* UPdAu4 [F-43m]: vdW-DF-cx unit-cell volume 444.5 Å³, number of atoms in the cell 24, volume per atom 18.52 Å³
* Al$_4$Co$_8$Nb$_3$Ta [#221]: GGA-PBEsol conventional cell volume 204.3 Å³, number of formula units Z 1, volume per atom 12.77 Å³
* NiTaGe [#62]: SevenNet-0 (machine-learned potential) unit cell volume 172.7 Å³, number of atoms in the cell 12
* CaZn2P2 [P-3m1]: r²SCAN+D4 unit-cell volume (5 atoms) 93.95 Å³, volume per atom 18.79 Å³
* Li6Mn2O5 [C2]: r²SCAN unit cell volume 247.8 Å³, number of atoms in the cell 26, volume per atom 9.530 Å³
* Sn$_3$Ge$_5$ [#6]: MS2 unit-cell volume 218.9 Å³, number of formula units Z 1
* TiSi2O6 [C2/c]: r²SCAN unit cell volume 418.7 Å³, number of atoms in the cell 36
* Re$_3$N [#187]: r²SCAN unit-cell volume 48.84 Å³, number of atoms in the cell 4
* AlRu$_2$BiO$_6$ [#146]: GGA-PBE volume of the unit cell (hexagonal axes) 347.6 Å³, number of formula units Z 3
* Bi$_3$PbIn$_3$Ni$_7$Zr$_6$Th [#146]: r²SCAN unit cell volume (hexagonal axes) 1278 Å³, number of atoms in the cell 63
* Al$_2$Ti [#63]: LAK cell volume V (Z = 4) 194.6 Å³
* LaCaNO [#160]: r²SCAN unit cell volume (hexagonal axes, Z = 3) 198.7 Å³
* PtPdTe$_2$ [#160]: rev-vdW-DF2 cell volume V (hexagonal axes) 277.2 Å³, number of atoms in the cell 12
* Zn$_4$O$_3$S [#160]: r²SCAN volume of the unit cell (hexagonal axes) 324.2 Å³, number of atoms in the cell 24
* corundum-type Nb$_2$Co$_4$O$_9$: r²SCAN+U cell volume 327.9 Å³, number of formula units Z 2
* HfZn$_2$Se$_4$ [#121]: SevenNet-0 (machine-learned potential) volume of the unit cell (Z = 2) 379.7 Å³